Simulation summary

We ran HSE06 + SOC on Ba2ZnBiAs in P2_1/m and found that its σ/τ (undoped, best-conducting axis, 300 K) is 6.7e-05 ×10¹⁸ per Ω m s, its σ/τ (undoped, best-conducting axis, 600 K) is 0.054 ×10¹⁸ per Ω m s, its σ/τ (undoped, best-conducting axis, 900 K) is 0.63 ×10¹⁸ per Ω m s, its undoped σ/τ along the second-best conducting axis at room temperature is 1.7e-05 ×10¹⁸ per Ω m s, its undoped σ/τ along the second-best conducting axis at 600 K is 0.013 ×10¹⁸ per Ω m s and its undoped σ/τ along the second-best conducting axis at 900 K is 0.15 ×10¹⁸ per Ω m s. When Ag2MnPdCl6 in R3 is calculated with r2SCAN+U, the magnetic moment is 0.30 Bohr magnetons per atom. When a neutral selenium vacancy in AgZn2AlSe4 in I-42m is calculated with DFT-r2SCAN, the vacancy-induced change in total magnetic moment is 0.00 Bohr magnetons. We ran WC on a neutral V vacancy (site 4 of 5) in V5O12 in P1 (34-atom cell) (remark: doubtful: the cell, or its vacuum, may be too small for this result) and found that its computed largest Eg near the Fermi energy is 0.742 eV and its computed HOMO-LUMO energy gap ΔEHL is 0.742 eV. We ran r2SCAN+rVV10 on C10H11MnO3 in P21/m and found that its me* is 8.60 m0. We ran DFT-PBEsol on RbMgAgTe2 in Cmme (remark: doubtful) and found that its hole effective mass (harmonic mean over directions) is 0.631 m0. We ran r2SCAN+rVV10 on amorphous Zr57Ti22Y21 oxide (remark: a learned potential made the glass) and found that its Cahill-Pohl minimum thermal conductivity at room temperature is 1.1 W/(m·K), its high-temperature amorphous limit of thermal conductivity (Cahill–Pohl) is 1.3 W/(m·K), its longitudinal sound velocity is 6.06 km s⁻¹ and its shear sound velocity is 3.08 km s⁻¹. We ran DFT-HSE06 on O on As's site next to Si on Ga's site in zinc-blende GaAs in F-43m and found that its spin magnetic moment in the +2 charge state is 0 Bohr magnetons and its spin magnetic moment in the 0 charge state is 0 Bohr magnetons. When LaMgPt4Al2 in R-3m is calculated with DFT-r2SCAN, the nearest-neighbour bond length d(Mg–Pt) is 2.57 Å, the nearest-neighbour bond length d(Pt–Al) is 2.58 Å and the nearest-neighbour bond length d(La–Pt) is 3.13 Å. When Si on Ga's site in Ag2Ga2Se3S in C2 is calculated with r2SCAN with HSE06 band edges, the ε(0/+) − Ev is 1.63 eV and the Ec − ε(0/+) is 0.02 eV. We ran PBEsol+DMFT on vanadium disulfide in P4_2/mnm (under +3.38% shear between [001] and [110]) and found that its largest long-lived d-shell local moment in the paramagnetic state is 0.450 Bohr magnetons, its largest instantaneous d-electron local moment is 1.856 Bohr magnetons and its effective mass enhancement is 1.409. When Mg2FeO3 in P-1 is calculated with r2SCAN+U, the electron effective mass in a direction tilted 7 degrees from the a axis is 1.5 m0, the effective mass mn* for electrons 13° away from [011] is 1.7 m0 and the effective mass mn* for electrons 10° away from [01−1] is 2.4 m0. We ran CAM-B3LYP on In5Sb3Se3 in Pmm2 and found that its computed bandgap is 2.90 eV. When SrWO4 (101) on top of rhombohedral InSe (0001) is calculated with r2SCAN+rVV10 with HSE06 band edges, the valence-band edge of SrWO4 above that of InSe is -1.18 eV and the conduction-band edge of SrWO4 above that of InSe is 3.64 eV. We ran r2SCAN+rVV10 on ordered Hg0.5Zn0.5O in I-42d and found that its magnetic moment is 0.00 Bohr magnetons per atom. As measured, Nb2C (hcp, P63/mmc) has a resistivity of 65 μΩ cm (298 K). We ran DFT-r2SCAN on alpha-niobium subcarbide in Pnma and found that its electron-phonon resistivity at 300 K is 36.0 uOhm cm. When a KMgF3 (100)/Sr2TiO4 (001) junction, fit 2 is calculated with r2SCAN+rVV10, the ideal work of separation is 0.687 J/m^2, the minimum interfacial distance is 2.06 Å and the interface dipole is 0.914 eV. We ran r2SCAN + SOC on n-type conduction in Ga2Si2O7 in P2_1/c and found that its (S²σ/τ)_max at T = 600 K is 7.3 ×10¹⁰ W/(m K² s) and its (S²σ/τ)_max at T = 900 K is 13 ×10¹⁰ W/(m K² s). When Ba4Y2Cu7O15 in Cmmm is calculated with DFT-r2SCAN, the modulus of rigidity (G) is 54.8 GPa, the Young's modulus of elasticity is 143 GPa, the transverse contraction ratio is 0.31, the density is 6.28 g/cm^3, the bulk modulus (K) is 117 GPa and the A^U is 1.2. When C9H8BrNS in P-1 is calculated with HSE06+D3 (remark: doubtful: the cell's symmetry or starting geometry may have kept it from a lower structure), the mean atomic volume is 11.8 Å³ per atom. We ran r2SCAN+rVV10 on P42/mnm GeO2(110) on C2/m AlWO4(20-1) and found that its ideal work of separation is 2.64 J/m^2, its minimum interfacial distance is 1.85 Å and its interface dipole is 0.822 eV. We ran r2SCAN+rVV10 on a MgAl2O4 (100)/cubic GeTe (100) junction and found that its minimum interfacial distance is 1.91 Å. When Y2Pd8As in P4/mmm is calculated with DFT-r2SCAN, the mean atomic volume is 17.0 Å³ per atom. We ran DFT-r2SCAN on Hg6Se5Te in P-3m1 (at the lattice parameters of Sn6Se5Te) and found that its mean nearest-neighbor separation is 2.959 Å and its avg. NN distance at the Hg site (6 neighbors) is 3.041 Å. When DyCoSi2 in Cmcm is calculated with DFT-r2SCAN, the average interband contribution to Im(ε) in the 800–2500 nm range is 24. We ran DFT-r2SCAN on Li2RhGa in F-43m and found that its N(E) within ~0.2 eV of EF is 0.314 states/eV per atom, its avg. Fermi velocity vF is 8.165 10⁵ m/s, its direction-averaged Drude plasma frequency is 6.664 eV and its direction-averaged ρλ is 9.615 10⁻¹⁶ Ω m². We ran DFT-r2SCAN on rubidium bismuth molybdate in P2_1/c and found that its computed smallest direct gap is 3.27 eV and its computed E_gap with SO coupling is 3.01 eV. We ran DFT-r2SCAN on Ba3In2Si2 in Immm and found that its computed bandgap is 0.00 eV. When RbAgBi2Br8 in P-1 is calculated with r2SCAN+rVV10, the heat of formation is -0.91 eV atom⁻¹. When Sc3IrB7 in Cmcm is calculated with DFT-r2SCAN, the bulk modulus B0 is 208 GPa. We ran r2SCAN+U on Rb4Pu3O10 in P2_1/c and found that its heat of formation is -2.60 eV atom⁻¹. When C15H17N5S2 in P-1 is calculated with r2SCAN+rVV10, the me*[010] is 3.5 m0.